Calculations on C6H13NO4 (P2/c) with r2SCAN+rVV10 yield an E_above_hull of 110 meV atom⁻¹, a cohesive energy per atom of 4.38 eV/atom and a D_calc of 1.26 g cm⁻³.
With r²SCAN, we obtain for PrPtF7 (P2_1/c, no. 14) (remark: 4f levels left out) an E_above_hull of 0.0 meV atom⁻¹, a D_calc of 5.63 g cm⁻³ and a formation energy per atom including spin-orbit coupling of -2.829 eV/atom.
Calculations on Cs2LiInBi2 (Ibam, no. 72) with r2SCAN+rVV10 yield an E_above_hull of 0.0 meV atom⁻¹, a cohesive energy per atom of 2.40 eV/atom, a D_calc of 5.85 g cm⁻³ and a formation energy per atom including spin-orbit coupling of -0.570 eV/atom.
With r²SCAN, we obtain for K2Na3H5 (C2/m, no. 12) an E_above_hull of 19 meV atom⁻¹, a cohesive energy per atom of 1.93 eV/atom and a D_calc of 1.46 g cm⁻³.
Calculations on Na4Ce3TbS8 (R-3m) with r²SCAN yield an E_above_hull of 4 meV atom⁻¹, a D_calc of 3.95 g cm⁻³ and a net moment μ_net not counting the terbium 4f electrons of 3 μB per formula unit.
Calculations on hexagonal dysprosium oxide with r²SCAN (remark: 4f levels left out) yield an E_above_hull of 44 meV atom⁻¹ and a D_calc of 9.21 g cm⁻³. When Dy2O3 (Ia-3) is measured, the density is 8300 kg/m³.
With r2SCAN+U, we obtain for CuFeAlO4 (P2_1, no. 4) an E_above_hull of 40 meV atom⁻¹ and a D_calc of 5.02 g cm⁻³.
With r2SCAN+rVV10, we obtain for NaBiH2F8 (P-1) an E_above_hull of 38 meV atom⁻¹, a cohesive energy per atom of 3.39 eV/atom, a D_calc of 4.25 g cm⁻³ and a formation energy per atom including spin-orbit coupling of -2.057 eV/atom.
Calculations on Ca5SnCl12 (C2/m, no. 12) with r2SCAN+rVV10 yield an E_above_hull of 39 meV atom⁻¹, a cohesive energy per atom of 4.19 eV/atom, a D_calc of 2.48 g cm⁻³ and a formation energy per atom including spin-orbit coupling of -2.502 eV/atom.
Calculations on LaEu3V4O16 (C222) with r²SCAN yield an E_above_hull of 4 meV atom⁻¹, a cohesive energy per atom of 6.16 eV/atom and a D_calc of 5.12 g cm⁻³.
With r2SCAN+rVV10, we obtain for C10H16AgF6N4P (C2/c) an E_above_hull of 200 meV atom⁻¹, a cohesive energy per atom of 4.43 eV/atom and a D_calc of 2.02 g cm⁻³.
With r²SCAN, we obtain for GeSiO4 (I-4, no. 82) an E_above_hull of 50 meV atom⁻¹, a cohesive energy per atom of 5.69 eV/atom and a D_calc of 2.98 g cm⁻³.
Calculations on Ag2CuCl2F (Cmc2_1, no. 36) with r2SCAN+rVV10 yield an E_above_hull of 97 meV atom⁻¹, a cohesive energy per atom of 3.15 eV/atom and a D_calc of 5.72 g cm⁻³.
Calculations on NiAsO4 (I4_1md, no. 109) with r2SCAN+U yield an E_above_hull of 104 meV atom⁻¹ and a D_calc of 5.85 g cm⁻³.
With r2SCAN+rVV10, we obtain for KGdBeSe3 (Cmcm, no. 63) an E_above_hull of 62 meV atom⁻¹, a cohesive energy per atom of 4.47 eV/atom and a D_calc of 4.68 g cm⁻³.
With r2SCAN+rVV10, we obtain for Tl2PrNdS4 (P2/m, no. 10) (remark: 4f levels left out) an E_above_hull of 0.0 meV atom⁻¹, a D_calc of 6.12 g cm⁻³ and a formation energy per atom including spin-orbit coupling of -1.638 eV/atom.